Calculated properties

Calculations on tetragonal IrO$_{2}$(100)/cubic CoSi(110), lattice match 2 with r2SCAN+rVV10 yield an interface separation energy of 3.56 J/m2, a closest atomic contact across the interface of 1.66 Å and a contact potential difference V$_{CPD}$ of 0.996 eV.
Calculations on the Cu$_\text{i}$ defect in α-BeI$_{2}$ (Ibam, #72) (at the chemical potentials of the host's decomposition phases) with r2SCAN+rVV10 with HSE06 band edges yield a formation energy (E$_{F}$ = E$_{g}$/2) of 2.25 eV.
With HSE06+D3, we obtain for tiemannite (HgSe) a calculated VBM–CBM gap of 0.0 eV. Experimentally, it has a band gap of 0.0 eV (zero-gap material).
Calculations on mobile holes (h⁺) in Ba$_{3}$Si$_{6}$O$_{12}$N$_{2}$ (P-3, #147) with r2SCAN + spin-orbit coupling yield a maximum power factor per unit relaxation time (PF/τ) at 300 K of 11 ×10¹⁰ W/(m K² s), a maximum power factor per unit relaxation time (PF/τ) at 600 K of 15 ×10¹⁰ W/(m K² s) and a maximum power factor per unit relaxation time (PF/τ) at 900 K of 13 ×10¹⁰ W/(m K² s).
With r2SCAN, we obtain for ScZrPd (Cmcm, #63) a density of states at the Fermi energy of 0.74 per eV per atom.
With r2SCAN, we obtain for Sc$_{3}$CuZn$_{2}$N (Fd-3m, #227) a D$_{calc}$ of 5.41 g/cc, an energy relative to competing phases of 18 meV per atom, a cohesive energy of 4.25 eV atom⁻¹ and a N(E$_{F}$) of 0.71 per eV per atom.
With r2SCAN, we obtain for LaRhSi (P2$_{1}$3, #198) a plasma frequency of 2.2 eV, a r.m.s. band velocity at the Fermi level of 0.38 ×10⁶ m/s, an Allen–Dynes logarithmically averaged phonon energy of 12 meV, a λ-weighted rms phonon frequency √⟨ω²⟩ of 18 meV, a λ⟨ω²⟩ of 110 meV² and a phonon energy at which the cumulative electron-phonon coupling λ(ω) reaches half its total of 11 meV.
With r2SCAN, we obtain for Y2MgCo9 (R3m) a Co–Co nearest-neighbor distance of 2.38 Å, a shortest Mg–Co bond length of 2.86 Å and a shortest Y–Co bond length of 2.88 Å.
Calculations on Mg$_{2}$Pt$_{4}$AlSi$_{3}$ (P-4m2, #115) with r2SCAN yield an interband imaginary permittivity ε″ at 3 eV of 8.3 and an interband imaginary permittivity ε″ at 5 eV of 7.4.
Calculations on the Fe$_\text{Ni}$ defect (16-fold site) in TaNi$_{5}$ (F-43m, #216) (1-in-20 replacement) with PBEsol yield a DOS near E$_{F}$ (about ±0.4 eV) of 0.940 states/eV per atom, a spin polarisation in the vicinity of the Fermi level of -19.85 %, a total magnetic moment per cell of 3.603 μ_B and a maximum local spin moment of 2.628 μ_B.
With r2SCAN, we obtain for a neutral Al-on-Cu antisite (site 2 of 2) in Ti2RhPtCu2Al2 (P-4m2) (32-atom cell, from the pure elements) a formation energy of -0.2 eV.
With r2SCAN+rVV10, we obtain for CuZr$_{2}$Te$_{4}$ (Fd-3m, #227) a bulk modulus K of 66 GPa.
Calculations on La$_{2}$YbH$_{8}$ (Immm, #71) with r2SCAN yield a calculated VBM–CBM gap of 0.0 eV.
Calculations on VCuAu (P4/nmm, #129) with r2SCAN yield a density of states at the Fermi energy of 0.52 per eV per atom.
With r2SCAN+rVV10, we obtain for C$_{12}$H$_{16}$O$_{3}$S (P2$_{1}$, #4) a 3p orbital population per S atom (occupied states) of 2.8 and a band center ε_3p − E$_{VBM}$ of occupied S states of -4.54 eV.
With r2SCAN, we obtain for ScRhSb$_{2}$ (P-3m1, #164) a bulk modulus K of 104 GPa.